DFT results

Q: What does r2SCAN+rVV10 give for RbPbNpCl6 (P-31c)?
A: The distance to the next valence band of its spin is 0.00 eV and the distance to the valence top of the other spin is 2.32 eV.

Q: What does r2SCAN+rVV10 give for Cs2LaCeS4 (P2/m)?
A: The distance to the next valence band of its spin is 1.95 eV and the distance to the valence top of the other spin is 2.03 eV.

Q: What does r2SCAN+U give for Pb3FeF9·H2O (P-1)?
A: The distance to the next valence band of its spin is 0.02 eV.

Q: What does r2SCAN+U give for Zn7Mo6O24 (P-1)?
A: The distance to the next valence band of its spin is 2.26 eV.

Task: estimate the DFT (r2SCAN) result for Rb2YCu3F12 (C2).
Answer: distance to the next valence band of its spin 0.07 eV

Q: What does DFT (r2SCAN) give for Sr2TcO3N (Cmcm)?
A: The distance to the next valence band of its spin is 0.00 eV.

Q: What does r2SCAN+U give for Sr2NiPoO6 (C2/m)?
A: The distance to the next valence band of its spin is 0.27 eV.

Q: What does DFT (r2SCAN) give for Cu(O2)F (Pmn21)?
A: The distance to the next valence band of its spin is 0.15 eV.

Task: estimate the DFT (r2SCAN) result for Na4Ce3YS8 (R-3m).
Answer: distance to the next valence band of its spin 0.00 eV and distance to the valence top of the other spin 2.05 eV

Q: What does r2SCAN+U give for SrMn2O4 (Pmmn)?
A: The distance to the next valence band of its spin is 0.00 eV.

Q: What does r2SCAN+U+rVV10 give for Cs3Mn2SnBr9 (P-3m1)?
A: The distance to the next valence band of its spin is 1.05 eV.

Task: estimate the r2SCAN+U result for Zn2FeRh3O8 (R-3m).
Answer: distance to the next valence band of its spin 0.06 eV

Task: estimate the DFT (r2SCAN) result for KIr(PO4)2 (C2/m).
Answer: distance to the next valence band of its spin 0.10 eV

Task: estimate the r2SCAN+U result for KMnAs2O7 (P-1).
Answer: distance to the next valence band of its spin 0.84 eV

Q: What does DFT (r2SCAN) give for Sr2CrPaS6 (P21/c)?
A: The distance to the next valence band of its spin is 0.02 eV.

Task: estimate the DFT (r2SCAN) result for Na2AgPdO4 (P2/m).
Answer: distance to the next valence band of its spin 0.01 eV

Task: estimate the r2SCAN+rVV10 result for Cs2RhO3 (Cmcm).
Answer: distance to the next valence band of its spin 0.28 eV

Q: What does DFT (r2SCAN) give for Cu2VO4(OH) (P212121)?
A: The distance to the next valence band of its spin is 0.00 eV.

Task: estimate the DFT (r2SCAN) result for SrCuP2O7 (P21/c).
Answer: distance to the next valence band of its spin 0.03 eV

Q: What does DFT (r2SCAN) give for Na4EuGe2S6 (C2)?
A: The distance to the next valence band of its spin is 0.00 eV and the distance to the valence top of the other spin is 2.32 eV.

Task: estimate the r2SCAN+U result for FeGeSbO6 (P-31c).
Answer: distance to the next valence band of its spin 0.02 eV

Task: estimate the r2SCAN+U result for Li2NiCo(PO4)2 (P21/m).
Answer: distance to the next valence band of its spin 0.40 eV

Q: What does DFT (r2SCAN) give for BiMgSc2O6 (R3)?
A: The distance to the next valence band of its spin is 1.27 eV.

Task: estimate the r2SCAN+U result for Na6NiCl8 (Fm-3m).
Answer: distance to the next valence band of its spin 0.02 eV

Task: estimate the r2SCAN+rVV10 result for MnAl2Po4 (I-42m).
Answer: distance to the next valence band of its spin 0.00 eV

Task: estimate the DFT (r2SCAN) result for ZnAuF6 (R-3).
Answer: distance to the next valence band of its spin 1.05 eV

Q: What does r2SCAN+U give for K2MoO2(PO4) (Fmm2)?
A: The distance to the next valence band of its spin is 1.46 eV.

Q: What does r2SCAN+U give for KLi3Ni4F12 (Im-3)?
A: The distance to the next valence band of its spin is 0.00 eV.

Q: What does r2SCAN+U give for MgMn2(BO3)2 (R-3)?
A: The distance to the next valence band of its spin is 0.29 eV.

Task: estimate the DFT (r2SCAN) result for CuZn2WO6 (P21/c).
Answer: distance to the next valence band of its spin 0.00 eV

Task: estimate the DFT (r2SCAN) result for BaPr2MnS5 (I4/mcm).
Answer: distance to the next valence band of its spin 0.00 eV

Q: What does r2SCAN+rVV10 give for TlCaPuBr6 (P-31c)?
A: The distance to the next valence band of its spin is 0.00 eV and the distance to the valence top of the other spin is 0.98 eV.